First-principles data

- cubic SrZrO3 in Pm-3m, holes: HSE06+SOC Seebeck coefficient S at T = 600 K and doping concentration 1e+18 cm⁻³ 803 uV/K, Seebeck coefficient S at T = 600 K and doping concentration 1e+19 cm⁻³ 605 uV/K, Seebeck coefficient S at T = 600 K and doping concentration 1e+20 cm⁻³ 407 uV/K, Seebeck coefficient S at T = 600 K and doping concentration 1e+21 cm⁻³ 212 uV/K